DFT results

## AgMgF3 [R-3]
DFT-r2SCAN results
calculated least direct gap: 2.47 eV